Simulation summary

When tetragonal Hf2Ni intermetallic (No. 140) is calculated with GGA-PBEsol, the volume of the conventional unit cell (Z = 4) is 206.3 Å³.
We ran LDA on Mo3Te2SSe3 (Cm) and found that its volume of the conventional unit cell is 377.4 Å³ and its number of atoms in the cell is 18.
When rhombohedral F6SbTl (No. 148) is calculated with HSE, the volume of the conventional unit cell (hexagonal axes, Z = 3) is 426.4 Å³.
When PuZn2 (Fd-3m) is calculated with r²SCAN, the volume of the conventional unit cell (Z = 8) is 452.1 Å³ and the volume per atom is 18.84 Å³.
We ran r²SCAN on orthorhombic PdPtSn2 intermetallic (No. 31) and found that its volume of the conventional unit cell is 156.4 Å³ and its number of atoms in the cell is 8.
We ran SG4 on monoclinic lead tin selenide (PbSn5Se6) (No. 12) and found that its volume of the conventional unit cell (Z = 2) is 632.2 Å³.
We ran HISS on orthorhombic magnesium zinc cadmium oxide (Mg2ZnCd2O5) (No. 44) and found that its volume of the conventional unit cell is 265.2 Å³ and its number of formula units Z is 2.
We ran SCAN on hexagonal LiS3SeTeY3 (No. 174) and found that its volume of the conventional unit cell (Z = 1) is 327.2 Å³.